Calculated properties

LDA gives BaSr₂Zn in P4/mmm (remark: doubtful: it includes the strain energy of another functional's geometry) a formation energy of 0.05 eV per atom.
r2SCAN+rVV10 predicts that ZrS₂ (zirconium disulphide) in R3̄m (temperature: 300 K) has a median speed (heat carriers along the best direction) of 3.2 km/s and a median lifetime (heat carriers along the best direction) of 15 ps.
r²SCAN predicts that Sn-119 Moessbauer spectrometry of MnRuRhSn in F4̄3m has an isomer shift against CaSnO3 or SnO2 (Sn) of 1.25 mm/s, a quadrupole splitting (Sn) of -0.07 mm/s, a field gradient Vzz (Sn) of 0.84 ×10²¹ V/m² and a field gradient's asymmetry (Sn) of 0.00.
r²SCAN predicts that palladinite (palladium monoxide) has a mean phonon frequency of 351 cm-1, a Debye temperature of the mean phonon frequency of 673 K, a widest phonon gap of 117 cm-1, a zero point energy of 65.3 meV/atom and an isochoric specific heat at 298 K of 0.312 J/(g K).
r2SCAN+U and HSE06 predicts that SrCrSn(PO₄)₃ in R3̄ has a static dielectric constant of 9.2.
HSE06 gives PdSbO₄ in I4₁md a sizes of the largest moments within atomic spheres (Pd) of 0.68 μB.
r2SCAN+rVV10 gives ordered NaI₀.₈Cl₀.₂ in I4/mmm a formation energy of -1.58 eV per atom.
r²SCAN gives full-Heusler Fe₂TaAl a mean Bader basin volume (Fe) of 15.7 Å³, a mean Bader basin volume (Ta) of 13.4 Å³ and a mean Bader basin volume (Al) of 5.6 Å³.
HSE06 predicts that MnN₂S₂ in P3̄m1 has a calculated band gap of 0.68 eV.
r2SCAN+SOC gives free carriers (electrons) in BaCu₂P₄ in Fddd (remark: The undoped crystal's own electrons and holes change the coefficient by 10 μV/K or more up to 10²¹ per cm³ at 300 K, up to 10²¹ at 600 K and up to 10²¹ at 900 K, and the second set's often at heavier doping and lower temperature too. Those values, of which some even have their sign reversed, hang on the overlap, and on giving electrons and holes the same relaxation time. r2SCAN can close a real gap. HSE06 gives these bands no gap) a Seebeck coefficient at 900 K (doping 1e+18 per cm³) of 1 μV/K, a Seebeck coefficient at 900 K (doping 1e+19 per cm³) of 1 μV/K, a Seebeck coefficient at 900 K (doping 1e+20 per cm³) of -3 μV/K and a Seebeck coefficient at 900 K (doping 1e+21 per cm³) of -29 μV/K.
r²SCAN predicts that RhPd₂PtSn₂ in Pmc2₁ has an interband ε2 (3 eV) of 11 and an interband ε2 (5 eV) of 7.6.
r2SCAN+rVV10 gives BaMgSnTe3 in P21/m an elastic constant (C11) of 38.6 GPa, an elastic constant (C12) of 25.4 GPa, an elastic constant (C13) of 5.5 GPa, an elastic constant (C22) of 59.5 GPa, an elastic constant (C23) of 8.2 GPa and an elastic constant (C33) of 45.7 GPa.